Calculations on PtAgAu3 (C2/c) with DFT-r2SCAN yield an intensity reflection coefficient at 450 nm of 53 %, an intensity reflection coefficient at 550 nm of 56 %, an intensity reflection coefficient at 633 nm of 59 % and an intensity reflection coefficient at 650 nm of 60 %.
With r²SCAN+rVV10, we obtain for cubic ScAl3 (111) on rhombohedral Sb (0001) an interfacial work of separation of 0.88 J m⁻², a shortest nearest-neighbour distance across the interface of 2.79 Å and a contact potential difference (CPD) of 0.10 eV.
Calculations on Tb2CI2 (P-3m1) with BSE on r²SCAN yield a linear dichroism at the C 1s absorption edge of 3.00 Mb and an E_CBM − E_peak for the first C K-edge XANES peak (BSE) of -0.7 eV.
With DFT-r2SCAN, we obtain for Ba2SeS2 (C2/m) (remark: doubtful: the cell and its end members may not have kept one structure) a formation energy referenced to the P-1 phases of Ba2Se3 and Ba2S3 of -37.75 meV per atom.
Calculations on Ca2GaRuO6 (P21/c) (at 300 K) with DFT-r2SCAN yield an a-axis κph within one 100 nm crystallite of 4.8 W/(m K), a lattice thermal conductivity κL of an individual 100 nm crystallite along the b axis of 4.8 W/(m K) and a lattice thermal conductivity along the c axis within a single 100 nm grain of 5.2 W/(m K).
With DFT-r2SCAN, we obtain for amorphous Co65B20Si15 (remark: a learned potential made the glass) a constant-volume specific heat (harmonic approximation, 500 K) of 0.523 J/(g K) and a constant-volume specific heat (harmonic approximation, 600 K) of 0.533 J/(g K).
With PET-OMat-S (machine-learned potential), we obtain for Ti2VMoC4 (C2/m) a bulk modulus B of 278 GPa.
Calculations on YNbB4 (P6/mmm) with DFT-r2SCAN yield a modulus of rigidity (G) of 221 GPa, an elastic modulus of 499 GPa, a Poisson's ratio (μ) of 0.13, a mass density of 5.98 g/cc, a B of 224 GPa and a Ranganathan–Ostoja-Starzewski anisotropy index of 0.15.
With DFT-r2SCAN, we obtain for Sm4Ge3S12 (R3c) (T/K = 300) an ω at 50% κph accumulation of 39 cm^-1 and an ω at 90% κph accumulation of 128 cm^-1.
With r²SCAN+rVV10, we obtain for RbSbS2 (P-1) a bulk modulus B of 22 GPa.
Calculations on ScHf2Pt3 (Pmmn) with DFT-r2SCAN yield a plasma frequency of 4.37 eV, a Fermi-surface rms average of vF of 5.10 ×10⁵ m/s, a bulk resistivity × electron mean free path of 14.2 ×10⁻¹⁶ Ω m², a plasma frequency along the direction where it is lowest of 3.43 eV, a maximum plasma frequency of 5.30 eV and a best-axis ρλ of 9.52 ×10⁻¹⁶ Ω m².
With r²SCAN+rVV10, we obtain for Na3TmBr6 (C2) a formation enthalpy of -1.9 eV/atom.
With DFT-r2SCAN, we obtain for CaMg4Ge2 (P4_2/mnm) a D(EF) of 0.32 per eV per atom.
Calculations on Ge on Si's site next to a vacancy of Si in diamond cubic Si (Fd-3m) with DFT-r2SCAN yield a transition level ε(2+/+) measured from the VBM of -0.11 eV, a transition level ε(+/0) measured from the VBM of 0.07 eV and a transition level ε(0/-) measured from the VBM of 0.46 eV.
With DD-RSH-CAM, we obtain for an O vacancy in Ga3VO7 (R3m) (site multiplicity 9, Wyckoff letter b, coordinates 0.2, 0.8, 0.77) (remark: further charges may be stable; The perfect crystal gains by a distortion that a defect or a carrier set off in another calculation, so it is probably unstable at 0 K, and these numbers are for the undistorted form) a transition level ε(2+/+) measured from the VBM of 3.31 eV and a transition level ε(2+/+) measured down from the CBM of 3.42 eV.
Calculations on positive charge carriers (holes) in Ba3Bi2Te2S4 (R-3m) with r²SCAN + spin-orbit coupling (remark: The undoped crystal's own electrons and holes change the coefficient by 10 μV/K or more up to 10¹⁸ per cm³ at 300 K, up to 10¹⁹ at 600 K and up to 10²⁰ at 900 K, and the second set's often at heavier doping and lower temperature too. Those values, of which some even have their sign reversed, hang on the gap, and on giving electrons and holes the same relaxation time. r2SCAN usually makes a gap too narrow. HSE06 gives these bands a gap of 0.33 eV) yield a S (900 K, doping 1e+18 cm⁻³) of -116 uV/K, a S (900 K, doping 1e+19 cm⁻³) of -8 uV/K, a S (900 K, doping 1e+20 cm⁻³) of 120 uV/K and a S (900 K, doping 1e+21 cm⁻³) of 34 uV/K.
With HSE12s, we obtain for CaCo2O6 (P-31m) (ε_[11-20] = +1.5%, uniaxial) (remark: doubtful) a calculated E_gap of 1.8 eV.
Calculations on electrons in YCuW2O8 (P-1) with r²SCAN + spin-orbit coupling (remark: The undoped crystal's own electrons and holes change the coefficient by 10 μV/K or more up to 10¹⁸ per cm³ at 900 K, and the second set's often at heavier doping and lower temperature too. Those values hang on the gap, and on giving electrons and holes the same relaxation time. r2SCAN usually makes a gap too narrow. HSE06 gives these bands a gap of 2.35 eV) yield a S (900 K, doping 1e+18 cm⁻³) of -714 uV/K, a S (900 K, doping 1e+19 cm⁻³) of -552 uV/K, a S (900 K, doping 1e+20 cm⁻³) of -355 uV/K and a S (900 K, doping 1e+21 cm⁻³) of -162 uV/K.
With DFT-r2SCAN, we obtain for GaAlTeO6 (P4_2nm) a highest polar LO phonon frequency of 824 cm^-1.
Calculations on ZrS3 monolayer on a RhTe2 electrode with r²SCAN+rVV10 yield a work per unit area to rigidly separate the interface of 0.283 J m⁻², an interlayer distance of 3.44 Å, a work function Φ of the contact of 5.19 eV and a sheet-induced vacuum level shift of -0.0345 eV.
With r²SCAN+rVV10 shifted to the HSE06 gap, we obtain for NaCa2ScTe4 (P2/m) a static refractive index n(0) of 2.69, an ε_inf of 7.21, a refractive index at a wavelength of 589 nm of 3.13, a birefringence in the long-wavelength limit of 0.148, a refractive-index anisotropy at 589 nm of 0.413 and an absorption threshold for vertical transitions at α = 1 μm⁻¹ of 2.22 eV.
Calculations on Zr5Sb4 (P6_3/mcm) with DFT-r2SCAN (remark: metallic, and in good metals electrons carry most of the heat) yield a K/μ of 2.22, a longitudinal sound velocity of 4.81 km/s, a transverse wave speed cT of 2.55 km/s, a mean acoustic wave velocity of 2.85 km/s, a θD of 302 K and a κph,min of 0.70 W/(m K).
Calculations on a CdBe3Te4(110) slab (P-43m) with r²SCAN+rVV10 yield a surface energy σ of 0.5 J m⁻².
Calculations on bütschliite K2Ca(CO3)2 with r²SCAN+rVV10 yield a unit cell dimension a of 5.367 Å and a cell length c of 17.703 Å. Measurements on K2Ca(CO3)2 (R-3m) find a = 5.382, c = 18.156 Å (bütschliite).
With r²SCAN+rVV10, we obtain for Ba2AgBi (Fm-3m) a centroid of the Ba-projected phonon DOS of 71 cm^-1, a centroid of the Ag-projected phonon DOS of 48 cm^-1 and a centroid of the Bi-projected phonon DOS of 63 cm^-1.
With DFT-r2SCAN, we obtain for Li2S (Pnma) (-1% biaxial strain in the (100) plane) (remark: doubtful: two programs disagree under PBEsol) a cell length c of 7.151 Å and an average nearest-neighbour interatomic distance of 2.409 Å.
With DFT-r2SCAN, we obtain for lithium orthoniobate (P2/c) an ε_inf of 3.79, an ionic permittivity of 17.0, an optical refractive index of 1.95, a Δn of 0.198, an electronic zero-frequency reflectivity R(0) of 0.103 and an electronic polarisability of 8.54 Å³ per formula unit.
Calculations on zinc indate (Imma) with DFT-r2SCAN yield a formation enthalpy of -1.7 eV/atom.
Calculations on Ba2AuSi (R3m) with DFT-PBEsol yield a DOS near EF (about ±0.2 eV) of 0.777 states/eV per atom, an avg. Fermi velocity vF of 2.983 10⁵ m/s, a Hill-averaged shear modulus GH of 7.31 GPa, a VRH-averaged elastic modulus E of 19.10 GPa, a stiffness matrix element C11 of 44.15 GPa and a stiffness matrix element C12 of 6.08 GPa.
With DFT-r2SCAN, we obtain for the (010) surface of Hf2Mo3Si4 (P21/c) (10.0 Å film) a vacuum work function of 3.8 eV.
Calculations on Li2ZnI4 (Pnma) with r²SCAN+rVV10 yield a formation enthalpy of -1.1 eV/atom.
Calculations on InMnVF6 (P312) (ε_[11-20] = -2.4%, uniaxial) with DFT-r2SCAN yield a maximum site-projected spin moment of 4.607 μ_B and an applied uniaxial stress (σ > 0 for tension) of -0.594 GPa.